Calculated properties

Cu2CdSiSeS3 (space group Cm) | DFT-r2SCAN | magnetic moment 0.00 μB per formula unit
Pb₃Se₄ (space group #12) | r2SCAN+rVV10 | net magnetic moment 0.00 μB per formula unit
Fe₂AgNaS₄ (space group #7) | DFT-r2SCAN | total magnetic moment per formula unit 0.00 μB
CsSiTe2 (space group P42/nmc) | DFT-r2SCAN | magnetic moment 0.00 μB per formula unit
MoTaN (space group #129) | revTPSS | net magnetic moment 0.00 μB/formula unit
GaMgSiN₃ (space group #4) | DFT-HSE06 | magnetic moment 0.00 μB/formula unit
Sn₂In₂LiNa (space group #115) | DFT-r2SCAN | total spin moment 0.00 μB/formula unit
MgSeO₃ (space group #62) | DFT-r2SCAN | total spin moment 0.00 μB per formula unit